tetragonal Hg3 Se3 Sn1 Te1 (P4mm, tetragonal) | rev-vdW-DF2 | volume of the unit cell 206.7 Å³ | number of atoms in the cell 8
orthorhombic rubidium barium neptunium oxide Rb2BaNpO5 (Immm, orthorhombic) | r²SCAN+U | unit cell volume 348.1 Å³ | number of atoms in the cell 18 | volume per atom 19.34 Å³
CaCu5 (P6/mmm) | r²SCAN | cell volume 88.47 Å³ | number of atoms in the cell 6
tetragonal barium calcium vanadium oxide Ba4CaV5O15 (P4/m, tetragonal) | PBE+U | unit cell volume 314.2 Å³ | number of formula units Z 1